Computed values

Q: What does r2SCAN+U give for monoclinic Cr4 O9 P2 (#14)?
A: The energy offset ΔE to the next same-spin valence band is 0.00 eV.

Q: What does r2SCAN+rVV10 give for rhombohedral Pa1 Sc3 Se8 Tl3 (#166)?
A: The energy offset ΔE to the next same-spin valence band is 0.65 eV.

Task: estimate the r2SCAN+rVV10 result for tetragonal Co1 K5 O2 Po1 (#123).
Answer: energy offset ΔE to the next same-spin valence band 0.03 eV

Q: What does r2SCAN+U give for monoclinic Ca4 Mn4 O11 (#4)?
A: The energy offset ΔE to the next same-spin valence band is 0.01 eV.

Task: estimate the r2SCAN+rVV10 result for triclinic CuC3N2H4Cl3 (#2).
Answer: energy offset ΔE to the next same-spin valence band 0.01 eV

Q: What does r2SCAN+U give for monoclinic As1 Cu1 Fe1 O6 (#15)?
A: The energy offset ΔE to the next same-spin valence band is 0.08 eV.

Q: What does r2SCAN+U give for spiroffite (Mn2Te3O8)?
A: The energy offset ΔE to the next same-spin valence band is 0.00 eV.

Task: estimate the DFT-r2SCAN result for monoclinic copper diarsenate (#15).
Answer: energy offset ΔE to the next same-spin valence band 0.00 eV

Task: estimate the DFT-r2SCAN result for monoclinic Ca5 Mn1 P4 (#8).
Answer: energy offset ΔE to the next same-spin valence band 0.02 eV

Q: What does r2SCAN+rVV10 give for monoclinic C28H18Br4CoF2N2O2 (#5)?
A: The energy offset ΔE to the next same-spin valence band is 0.44 eV and the separation of the valence-band edges of the two spin channels is 0.08 eV.

Q: What does DFT-r2SCAN give for trigonal Cd1 Ce6 S14 Si2 (#143)?
A: The energy offset ΔE to the next same-spin valence band is 0.00 eV and the separation of the valence-band edges of the two spin channels is 1.18 eV.

Q: What does DFT-r2SCAN give for trigonal Ba1 Mg1 O8 Ru2 (#147)?
A: The energy offset ΔE to the next same-spin valence band is 0.00 eV.

Q: What does DFT-r2SCAN give for cubic Ba2 Np1 O6 Sc1 (#225)?
A: The energy offset ΔE to the next same-spin valence band is 0.69 eV.

Q: What does r2SCAN+U+rVV10 give for monoclinic Br4 Co1 Cs1 Rb1 (#11)?
A: The energy offset ΔE to the next same-spin valence band is 0.00 eV.

Task: estimate the DFT-r2SCAN result for orthorhombic Be1 Cs1 Mn1 S3 (#63).
Answer: energy offset ΔE to the next same-spin valence band 0.00 eV

Q: What does DFT-r2SCAN give for olivine-type Mn2GeSe4?
A: The energy offset ΔE to the next same-spin valence band is 0.23 eV.

Q: What does DFT-r2SCAN give for trigonal Na3 O5 Os1 (#152)?
A: The energy offset ΔE to the next same-spin valence band is 0.00 eV.

Task: estimate the r2SCAN+rVV10 result for LiRuCl2F4 (P-421m).
Answer: energy offset ΔE to the next same-spin valence band 0.01 eV

Q: What does DFT-r2SCAN give for Cs2Li2PuO4 (C2/m)?
A: The energy offset ΔE to the next same-spin valence band is 0.00 eV.

Task: estimate the DFT-r2SCAN result for rhombohedral Cu1 Gd1 O2 (#166).
Answer: energy offset ΔE to the next same-spin valence band 0.00 eV

Task: estimate the r2SCAN+U+rVV10 result for monoclinic MnHCO3 (#14).
Answer: energy offset ΔE to the next same-spin valence band 0.00 eV

Q: What does r2SCAN+U give for monoclinic Cr1 O7 P2 Zn1 (#14)?
A: The energy offset ΔE to the next same-spin valence band is 0.00 eV.

Q: What does DFT-r2SCAN give for TlCrRuO6 (P312)?
A: The energy offset ΔE to the next same-spin valence band is 0.12 eV.

Q: What does DFT-r2SCAN give for orthorhombic Cs1 O6 Pu1 W1 (#74)?
A: The energy offset ΔE to the next same-spin valence band is 0.00 eV.